First-principles data

r2SCAN+rVV10 predicts that KAgUTe3 (space group Cmcm) has a density of states effective mass for electrons of 3.0 m_0, an effective conduction band density of states (300 K) of 1.3e+20 cm^-3, a separation between the lowest conduction band and the next one of the same spin of 0.13 eV, a valence-band hole effective mass of 3.3 m_0, a valence-band density-of-states effective mass of 6.7 m_0 and an effective density of states in the valence band at 300 K of 4.4e+20 cm^-3.
r2SCAN gives Pb5Zr4TiO15 (space group P1) a density of states effective mass for electrons of 2.3 m_0, an effective conduction band density of states (300 K) of 8.5e+19 cm^-3, an energy difference between the first and second conduction bands of 0.12 eV, a valence-band hole effective mass of 1.1 m_0, a valence-band density-of-states effective mass of 1.2 m_0 and an effective density of states in the valence band at 300 K of 3.2e+19 cm^-3.
r2SCAN predicts that GdTa₄O₁₂ (space group Pm, #6) has a density of states effective mass for electrons of 2.9 m_0, an effective conduction band density of states (300 K) of 1.2e+20 cm^-3, a separation between the lowest conduction band and the next one of the same spin of 2.97 eV, an energy of the opposite-spin conduction band minimum above the CBM of 3.04 eV, a valence-band hole effective mass of 4.7 m_0 and a valence-band density-of-states effective mass of 3.9 m_0.
r2SCAN predicts that Ra2EuBiO6 (space group C2/m) has a density of states effective mass for electrons of 5.2 m_0, an effective conduction band density of states (300 K) of 3e+20 cm^-3, a separation between the lowest conduction band and the next one of the same spin of 0.10 eV, a valence-band hole effective mass of 2.1 m_0, a valence-band density-of-states effective mass of 2.8 m_0 and an effective density of states in the valence band at 300 K of 1.2e+20 cm^-3.
r2SCAN predicts that LaIrO₃ (space group Pnma, #62) has a density of states effective mass for electrons of 5.2 m_0, an effective conduction band density of states (300 K) of 3e+20 cm^-3, an energy difference between the first and second conduction bands of 0.00 eV, a valence-band hole effective mass of 1.5 m_0, a valence-band density-of-states effective mass of 1.5 m_0 and an effective density of states in the valence band at 300 K of 4.6e+19 cm^-3.
r2SCAN gives Dy3(SeO3)4F (space group P63mc) a density of states effective mass for electrons of 11 m_0, an effective conduction band density of states (300 K) of 9.6e+20 cm^-3, an energy difference between the first and second conduction bands of 0.00 eV, a valence-band hole effective mass of 2.6 m_0, a valence-band density-of-states effective mass of 2.4 m_0 and an effective density of states in the valence band at 300 K of 9.5e+19 cm^-3.
r2SCAN predicts that orthorhombic perovskite yttrium scandate has a density of states effective mass for electrons of 4.2 m_0, an effective conduction band density of states (300 K) of 2.2e+20 cm^-3, an energy difference between the first and second conduction bands of 0.00 eV, a valence-band hole effective mass of 1.4 m_0, a valence-band density-of-states effective mass of 1.9 m_0 and an effective density of states in the valence band at 300 K of 6.7e+19 cm^-3.
r2SCAN+U gives FeAlTeO₆ (space group P3̄1c, #163) a density of states effective mass for electrons of 13 m_0, an effective conduction band density of states (300 K) of 1.1e+21 cm^-3, a separation between the lowest conduction band and the next one of the same spin of 0.00 eV, a valence-band hole effective mass of 3.2 m_0, a valence-band density-of-states effective mass of 8.3 m_0 and an effective density of states in the valence band at 300 K of 6e+20 cm^-3.
r2SCAN+U gives Cu₃Co(OH)₆Cl₂ (space group P2₁, #4) a density of states effective mass for electrons of 12 m_0, an effective conduction band density of states (300 K) of 1e+21 cm^-3, a separation between the lowest conduction band and the next one of the same spin of 0.15 eV, a valence-band hole effective mass of 10 m_0, a valence-band density-of-states effective mass of 8.0 m_0 and an effective density of states in the valence band at 300 K of 5.7e+20 cm^-3.
r2SCAN+rVV10 gives Bi3AsSe3 (space group P21/m) a density of states effective mass for electrons of 0.81 m_0, an effective conduction band density of states (300 K) of 1.8e+19 cm^-3, an energy difference between the first and second conduction bands of 0.00 eV, a valence-band hole effective mass of 0.18 m_0, a valence-band density-of-states effective mass of 0.34 m_0 and an effective density of states in the valence band at 300 K of 4.9e+18 cm^-3.
r2SCAN predicts that K₂Ag₄Se₃ (space group C2/m, #12) has a density of states effective mass for electrons of 0.22 m_0, an effective conduction band density of states (300 K) of 2.5e+18 cm^-3, an energy difference between the first and second conduction bands of 1.06 eV, a valence-band hole effective mass of 0.35 m_0, a valence-band density-of-states effective mass of 0.73 m_0 and an effective density of states in the valence band at 300 K of 1.6e+19 cm^-3.
r2SCAN+rVV10 gives Nb₃SeBr₃Cl₄ (space group P3m1, #156) a density of states effective mass for electrons of 5.9 m_0, an effective conduction band density of states (300 K) of 3.6e+20 cm^-3, an energy difference between the first and second conduction bands of 0.66 eV, a valence-band hole effective mass of 9.4 m_0, a valence-band density-of-states effective mass of 12 m_0 and an effective density of states in the valence band at 300 K of 1e+21 cm^-3.
r2SCAN gives Tl2FePu3O12 (space group C2/m) a density of states effective mass for electrons of 3.6 m_0, an effective conduction band density of states (300 K) of 1.7e+20 cm^-3, a separation between the lowest conduction band and the next one of the same spin of 0.00 eV, an energy of the opposite-spin conduction band minimum above the CBM of 0.12 eV, a valence-band hole effective mass of 4.9 m_0 and a valence-band density-of-states effective mass of 5.7 m_0.
r2SCAN+rVV10 gives Rb₂KEuCl₆ (space group R3̄m, #166) a density of states effective mass for electrons of 5.1 m_0, an effective conduction band density of states (300 K) of 2.9e+20 cm^-3, a separation between the lowest conduction band and the next one of the same spin of 4.61 eV, an energy of the opposite-spin conduction band minimum above the CBM of 3.96 eV, a valence-band hole effective mass of 4.1 m_0 and a valence-band density-of-states effective mass of 4.1 m_0.
r2SCAN+rVV10 predicts that magnesium telluride (space group R3̄m, #166) has a density of states effective mass for electrons of 0.92 m_0, an effective conduction band density of states (300 K) of 2.2e+19 cm^-3, an energy difference between the first and second conduction bands of 1.01 eV, a valence-band hole effective mass of 0.62 m_0, a valence-band density-of-states effective mass of 1.1 m_0 and an effective density of states in the valence band at 300 K of 2.7e+19 cm^-3.
r2SCAN+rVV10 predicts that K₂PuSnS₄ (space group P2/m, #10) has a density of states effective mass for electrons of 12 m_0, an effective conduction band density of states (300 K) of 9.9e+20 cm^-3, a separation between the lowest conduction band and the next one of the same spin of 0.00 eV, a valence-band hole effective mass of 2.1 m_0, a valence-band density-of-states effective mass of 6.5 m_0 and an effective density of states in the valence band at 300 K of 4.2e+20 cm^-3.
r2SCAN+rVV10 gives La₃Cu₃Bi₄ (space group I4̄3d, #220) a density of states effective mass for electrons of 0.45 m_0, an effective conduction band density of states (300 K) of 7.5e+18 cm^-3, an energy difference between the first and second conduction bands of 0.00 eV, a valence-band hole effective mass of 0.97 m_0, a valence-band density-of-states effective mass of 3.9 m_0 and an effective density of states in the valence band at 300 K of 2e+20 cm^-3.
r2SCAN gives calcium metagermanate (space group P1̄, #2) a density of states effective mass for electrons of 0.45 m_0, an effective conduction band density of states (300 K) of 7.6e+18 cm^-3, an energy difference between the first and second conduction bands of 1.46 eV, a valence-band hole effective mass of 8.9 m_0, a valence-band density-of-states effective mass of 14 m_0 and an effective density of states in the valence band at 300 K of 1.3e+21 cm^-3.
r2SCAN+rVV10 predicts that ZrP₂S₆ (space group R3, #146) has a density of states effective mass for electrons of 4.7 m_0, an effective conduction band density of states (300 K) of 2.6e+20 cm^-3, an energy difference between the first and second conduction bands of 0.24 eV, a valence-band hole effective mass of 1.7 m_0, a valence-band density-of-states effective mass of 5.8 m_0 and an effective density of states in the valence band at 300 K of 3.5e+20 cm^-3.
r2SCAN gives Na₆CoSe₄ (space group P6₃mc, #186) a density of states effective mass for electrons of 9.0 m_0, an effective conduction band density of states (300 K) of 6.8e+20 cm^-3, a separation between the lowest conduction band and the next one of the same spin of 0.06 eV, a valence-band hole effective mass of 15 m_0, a valence-band density-of-states effective mass of 17 m_0 and an effective density of states in the valence band at 300 K of 1.7e+21 cm^-3.
r2SCAN+rVV10 gives Na3Pb2USe6 (space group C2/m) a density of states effective mass for electrons of 7.9 m_0, an effective conduction band density of states (300 K) of 5.6e+20 cm^-3, a separation between the lowest conduction band and the next one of the same spin of 0.00 eV, a valence-band hole effective mass of 0.85 m_0, a valence-band density-of-states effective mass of 2.6 m_0 and an effective density of states in the valence band at 300 K of 1.1e+20 cm^-3.
r2SCAN gives cupromolybdite (Cu₃Mo₂O₉) a density of states effective mass for electrons of 12 m_0, an effective conduction band density of states (300 K) of 9.9e+20 cm^-3, a separation between the lowest conduction band and the next one of the same spin of 0.00 eV, a valence-band hole effective mass of 16 m_0, a valence-band density-of-states effective mass of 12 m_0 and an effective density of states in the valence band at 300 K of 1.1e+21 cm^-3.
r2SCAN+rVV10 gives RbBiIn₂Br₆ (space group R3, #146) a density of states effective mass for electrons of 1.7 m_0, an effective conduction band density of states (300 K) of 5.7e+19 cm^-3, an energy difference between the first and second conduction bands of 0.59 eV, a valence-band hole effective mass of 4.3 m_0, a valence-band density-of-states effective mass of 7.6 m_0 and an effective density of states in the valence band at 300 K of 5.3e+20 cm^-3.
r2SCAN+rVV10 gives BaPb₃S₄ (space group Cmmm, #65) a density of states effective mass for electrons of 0.33 m_0, an effective conduction band density of states (300 K) of 4.7e+18 cm^-3, an energy difference between the first and second conduction bands of 0.30 eV, a valence-band hole effective mass of 0.20 m_0, a valence-band density-of-states effective mass of 0.28 m_0 and an effective density of states in the valence band at 300 K of 3.7e+18 cm^-3.